Computed values

Crystal; Space group; Case; Method; Remark; Result
KSe2Y; R3m; -; PET-OMat-S (machine-learned potential); -; volume 29.8 Å³ per atom
MgP2Si; Pna21; substitutional arsenic on the silicon site (As_Si); r2SCAN with HSE06 band edges; -; emission width at 300 K (hole capture at charge 0) 0.27 eV
monoclinic HfO2; -; carbon–fluorine complex (C_O–F_O); r²SCAN; "C_O–F_O(+7) has rearranged away from the named sites; C_O–F_O(+7) may not be converged"; metastable transition level above valence band (+7/+6) 1.63 eV
jarosite-type Fe3H6KO14Se2; -; -; r2SCAN+U; -; "rms displacement along one axis at 0 K (K) 0.060 Å; rms displacement along one axis at 0 K (Fe) 0.042 Å; rms displacement along one axis at 0 K (H) 0.135 Å; rms displacement along one axis at 0 K (Se) 0.037 Å; rms displacement along one axis at 0 K (O) 0.062 Å"
InN4ScY2; P4mm; (001) plane strained biaxially by +2%; SCAN0; -; theoretical band gap 2.48 eV
c-Si; -; gold–gallium complex (Au_Si–Ga_Si); HSE06; another spin is within 0.1 eV; net spin moment (charge 0) 2 μB
BaF6HgNi; P-31c; -; r2SCAN+U; -; "energy above hull 55 meV/atom; density 5.51 g/cm³; formation energy with spin-orbit coupling -2.665 eV/atom"
Au6MgZn8; R-3; -; r²SCAN; -; "unscreened plasma energy of free electrons 6.51 eV; least unscreened plasma energy over polarisations 6.44 eV; plasmonic quality −ε1/ε2 at 633 nm 0.41; sunlight absorbed by an opaque piece 28 %; daylight through a 10 nm film 27 %; width of hyperbolic range 0.00 eV"
MgNiRh2; I-4m2; -; r²SCAN; -; "absorption of a small sphere in water (400 to 700 nm) 11 μm²/μm³; absorption of a small sphere in water (700 to 1350 nm) 3.2 μm²/μm³"
Mg2MoO6Sc; P1; -; r2SCAN+U; -; "mean Bader charge (Mg) 1.76 e; mean Bader charge (Sc) 2.10 e; mean Bader charge (Mo) 2.67 e; mean Bader charge (O) -1.38 e"
CPdTi2; Cmcm; -; r²SCAN; -; "reflectance (450 nm) 49 %; reflectance (550 nm) 50 %; reflectance (633 nm) 53 %; reflectance (650 nm) 53 %"
BiC2O6Tl; C2/c; -; r²SCAN; -; "electron mass (at 3° from the normal to the bc plane) 0.78 m_e; electron mass (along b) 0.84 m_e; electron mass (at 3° from c) 1.2 m_e"